Simulation summary

crystal  space group  case  functional  remark  result
zinc-blende BeSe  -  biaxial ε_∥ = -0.8%, (110) plane  PET-OMat-S (machine-learned potential)  -  elastic strain energy 1.185 meV/atom; average in-plane stress (tensile positive) -1.398 GPa
Hf  Cmcm, orthorhombic  -  DFT (r2SCAN)  -  mean interband ε″ (800–2500 nm) 33
SrAs  P-62m  P on As's site, site 2e at 0 0 0.3, in the growth that favours it most  r2SCAN+rVV10 with HSE06 band edges  -  defect formation energy with E_F halfway between the VBM and CBM 0.07 eV
Na4Np3ZrS8  R-3m  -  DFT (r2SCAN)  -  N(E_F) 0.17 per eV per atom
YNi2Ga3  P6/mmm  -  DFT (r2SCAN)  -  mean interband ε″ (800–2500 nm) 21
TaKSi2O7  P4bm, tetragonal  interstitial H  derived from HSE06, and from the study of a defect (r2SCAN, against HSE06's band edges, with one trapped carrier's self-interaction removed), and from the study of a defect (r2SCAN, against HSE06's band edges)  -  ΔE_f(H⁺) for E_F at the donor level of hydrogen 1.56 eV
Sn2AuNi  Pmmn, orthorhombic  -  DFT (r2SCAN)  -  ω_p 5.83 eV; root mean square (RMS) electron velocity on the Fermi surface 7.73 ×10⁵ m/s; λ × ρ_0 11.7 ×10⁻¹⁶ Ω m²; plasma frequency along the direction where it is lowest 5.17 eV; largest principal plasma frequency 6.19 eV; figure of merit ρλ along the optimal transport axis 10.6 ×10⁻¹⁶ Ω m²
SnRbCsTeSe2  C2/m, monoclinic  Mössbauer hyperfine parameters of 119Sn  r2SCAN+rVV10  -  δ_IS (Sn, rel. to CaSnO3 or SnO2) 1.57 mm/s; Sn quadrupole splitting 1.11 mm/s; zz component of the Sn electric-field-gradient tensor in its principal axis system -12.2 ×10²¹ V/m²; EFG asymmetry parameter η at the Sn site 0.79
Cu4Sr3As4  P-3m1, trigonal  -  HISS  -  D(E) averaged from about 0.4 eV below to about 0.4 eV above E_F 0.303 states/eV per atom
tsumoite (BiTe)  -  -  r2SCAN+rVV10  metallic, and in good metals electrons carry most of the heat  B/G 1.68; speed of longitudinal sound waves 2.69 km s⁻¹; transverse elastic wave velocity v_t 1.55 km s⁻¹; average sound velocity 1.72 km s⁻¹; Debye temperature 157 K; minimal lattice thermal conductivity (k_min) 0.30 W/(m·K)
Ti3SnO8  P2  -  G₀W₀@r2SCAN (with r2SCAN's spin-orbit coupling added)  -  theoretical spin-orbit-corrected G0W0 minimum direct gap 3.72 eV; theoretical minimum direct gap minus fundamental gap from G0W0 with spin-orbit coupling 0.00 eV
Ni4Hf3Sb4  I-42m, tetragonal  -  hybrid DFT (HSE06)  -  theoretical minimum vertical gap between the valence and conduction bands 1.29 eV; theoretical band gap with SOC 0.84 eV; theoretical smallest direct gap including spin–orbit coupling (SOC) 1.24 eV
BiBa3Sb2O9  P-3m1, trigonal  -  DFT (r2SCAN)  -  zz component of the Bi electric-field-gradient tensor in its principal axis system -7.30 ×10²¹ V/m²; EFG asymmetry parameter η at the Bi site 0.00; absolute value of the nuclear quadrupole coupling constant of bismuth 74.5 MHz; maximum bismuth nuclear quadrupole resonance (NQR) frequency 12.4 MHz; zz component of the Sb electric-field-gradient tensor in its principal axis system -3.96 ×10²¹ V/m²; EFG asymmetry parameter η at the Sb site 0.00
Nb2Ta2C3  C2/m, monoclinic  -  DFT (r2SCAN)  -  V/N 12.5 Å3/atom
Zn2CuZr  Cmcm, orthorhombic  -  DFT (r2SCAN)  -  V/N 15.4 Å3/atom
monoclinic Ti3Bi4O12  -  vanadium substitutional on Ti, lattice site 2a (0.58 0.25 0.36), growth environment most favourable for its incorporation  r2SCAN with HSE06 band edges  -  defect formation energy ΔH_D,q (q = +1, E_F = E_V) -1.83 eV; defect formation energy ΔH_D,q (q = -1, E_F = E_V) 3.27 eV; defect formation energy ΔH_D,q (q = -2, E_F = E_V) 6.55 eV